First-principles data

MnGeTeO<sub>6</sub> (P-31c, #163) / r2SCAN+U shifted to the HSE06 gap / direct-transition absorption onset at α = 1 × 10⁴ cm⁻¹: 4.10 eV / calculated absorption onset relative to the band gap: 0.75 eV / direct-transition absorption onset at α = 10 × 10⁴ cm⁻¹: 4.85 eV / direct-transition absorption coefficient α(589 nm): 0.00 per μm / ideal solar cell efficiency η (thickness L = 0.5 μm, direct absorption): 0.4 %
Na<sub>3</sub>B<sub>7</sub>O<sub>12</sub> (P-1, #2) / r2SCAN shifted to the HSE06 gap / direct-transition absorption onset at α = 1 × 10⁴ cm⁻¹: 7.44 eV / calculated absorption onset relative to the band gap: 0.72 eV / direct-transition absorption onset at α = 10 × 10⁴ cm⁻¹: 8.61 eV / direct-transition absorption coefficient α(589 nm): 0.00 per μm / ideal solar cell efficiency η (thickness L = 0.5 μm, direct absorption): 0.0 %
La<sub>2</sub>H<sub>2</sub>ICl<sub>3</sub> (P3m1, #156) / r2SCAN shifted to the HSE06 gap + SOC / direct-transition absorption onset at α = 1 × 10⁴ cm⁻¹: 4.24 eV / calculated absorption onset relative to the band gap: 0.03 eV / direct-transition absorption onset at α = 10 × 10⁴ cm⁻¹: 4.74 eV / direct-transition absorption coefficient α(589 nm): 0.00 per μm / ideal solar cell efficiency η (thickness L = 0.5 μm, direct absorption): 0.0 %
SnSO<sub>4</sub> (Pnma, #62) / r2SCAN+rVV10 shifted to the HSE06 gap / direct-transition absorption onset at α = 1 × 10⁴ cm⁻¹: 5.51 eV / calculated absorption onset relative to the band gap: 0.24 eV / direct-transition absorption onset at α = 10 × 10⁴ cm⁻¹: 5.83 eV / direct-transition absorption coefficient α(589 nm): 0.00 per μm / ideal solar cell efficiency η (thickness L = 0.5 μm, direct absorption): 0.0 %
Ba3NiGe2O8 (P-3m1) / r2SCAN+U shifted to the HSE06 gap / direct-transition absorption onset at α = 1 × 10⁴ cm⁻¹: 5.29 eV / calculated absorption onset relative to the band gap: 0.11 eV / direct-transition absorption onset at α = 10 × 10⁴ cm⁻¹: 5.76 eV / direct-transition absorption coefficient α(589 nm): 0.00 per μm / ideal solar cell efficiency η (thickness L = 0.5 μm, direct absorption): 0.0 %
TiSi<sub>2</sub>O<sub>6</sub> (C2/c, #15) / r2SCAN shifted to the HSE06 gap / direct-transition absorption onset at α = 1 × 10⁴ cm⁻¹: 5.29 eV / calculated absorption onset relative to the band gap: 0.08 eV / direct-transition absorption onset at α = 10 × 10⁴ cm⁻¹: 5.40 eV / direct-transition absorption coefficient α(589 nm): 0.00 per μm / ideal solar cell efficiency η (thickness L = 0.5 μm, direct absorption): 0.0 %
aluminum oxide (Al<sub>2</sub>O<sub>3</sub>) (P-31c, #163) / r2SCAN shifted to the HSE06 gap / direct-transition absorption onset at α = 1 × 10⁴ cm⁻¹: 7.84 eV / calculated absorption onset relative to the band gap: 0.10 eV / direct-transition absorption onset at α = 10 × 10⁴ cm⁻¹: 8.40 eV / direct-transition absorption coefficient α(589 nm): 0.00 per μm / ideal solar cell efficiency η (thickness L = 0.5 μm, direct absorption): 0.0 %
C<sub>6</sub>H<sub>14</sub>S<sub>2</sub>Te (P-1, #2) / r2SCAN+rVV10 shifted to the HSE06 gap / direct-transition absorption onset at α = 1 × 10⁴ cm⁻¹: 3.83 eV / calculated absorption onset relative to the band gap: 0.15 eV / direct-transition absorption onset at α = 10 × 10⁴ cm⁻¹: 4.30 eV / direct-transition absorption coefficient α(589 nm): 0.00 per μm / ideal solar cell efficiency η (thickness L = 0.5 μm, direct absorption): 0.2 %
sodium platinum scandium oxide (Na<sub>3</sub>PtSc<sub>3</sub>O<sub>8</sub>) (R-3m, #166) / r2SCAN shifted to the HSE06 gap / direct-transition absorption onset at α = 1 × 10⁴ cm⁻¹: 4.45 eV / calculated absorption onset relative to the band gap: 0.63 eV / direct-transition absorption onset at α = 10 × 10⁴ cm⁻¹: 5.46 eV / direct-transition absorption coefficient α(589 nm): 0.00 per μm / ideal solar cell efficiency η (thickness L = 0.5 μm, direct absorption): 0.0 %
C<sub>22</sub>H<sub>16</sub>N<sub>2</sub>O<sub>12</sub> (P-1, #2) / r2SCAN+rVV10 shifted to the HSE06 gap / direct-transition absorption onset at α = 1 × 10⁴ cm⁻¹: 4.44 eV / calculated absorption onset relative to the band gap: 0.19 eV / direct-transition absorption onset at α = 10 × 10⁴ cm⁻¹: 4.84 eV / direct-transition absorption coefficient α(589 nm): 0.00 per μm / ideal solar cell efficiency η (thickness L = 0.5 μm, direct absorption): 0.0 %
CsAg<sub>3</sub>SeS (P3m1, #156) / r2SCAN+rVV10 shifted to the HSE06 gap / direct-transition absorption onset at α = 1 × 10⁴ cm⁻¹: 3.15 eV / calculated absorption onset relative to the band gap: 0.42 eV / direct-transition absorption onset at α = 10 × 10⁴ cm⁻¹: 3.44 eV / direct-transition absorption coefficient α(589 nm): 0.00 per μm / ideal solar cell efficiency η (thickness L = 0.5 μm, direct absorption): 2.6 %
beta-LiVO(AsO<sub>4</sub>) / r2SCAN+U shifted to the HSE06 gap / direct-transition absorption onset at α = 1 × 10⁴ cm⁻¹: 3.70 eV / calculated absorption onset relative to the band gap: 0.23 eV / direct-transition absorption onset at α = 10 × 10⁴ cm⁻¹: 5.50 eV / direct-transition absorption coefficient α(589 nm): 0.00 per μm / ideal solar cell efficiency η (thickness L = 0.5 μm, direct absorption): 0.5 %